compound  symmetry  method  remark  result
Cs4AuH3  Pmm2, No. 25  GGA-PBEsol  -  cell volume 281.1 Å³; number of atoms in the cell 8; volume per atom 35.14 Å³
Na4Cl3Br  Pm-3m, No. 221  AM05  -  cell volume 191.7 Å³; number of formula units Z 1; volume per atom 23.96 Å³
Te  P4/mmm  PET-OMAD-S (machine-learned potential)  -  cell volume 31.11 Å³; number of atoms in the cell 1; volume per atom 31.11 Å³
HfNbS2Te2  P3m1  r2SCAN+rVV10  -  cell volume 148.3 Å³; number of atoms in the cell 6
Y2Re2I  P6_3/mmc, No. 194  r2SCAN+rVV10  -  cell volume (10 atoms) 259.8 Å³; volume per atom 25.98 Å³
InNi7O12  Im-3, No. 204  N12  doubtful  cell volume (Z = 2) 353.9 Å³; volume per atom 8.847 Å³
Nb2Cr4C3  Pmma  r²SCAN  -  cell volume 424.1 Å³; number of formula units Z 4
Hf2Pt2Se7Te  P3m1  rVV10  -  cell volume (12 atoms) 296.7 Å³
LaZn5  P6/mmm, No. 191  GGA-PBE  -  cell volume (6 atoms) 107.2 Å³
orthorhombic InS  Pnnm  HSEsol  -  cell volume (Z = 4) 188.2 Å³
Ta3In  Pm-3n, No. 223  r²SCAN  -  cell volume (8 atoms) 148.7 Å³
Mg2Be3S4Se  Imm2, No. 44  GGA-PBEsol  -  cell volume 355.9 Å³; number of atoms in the cell 20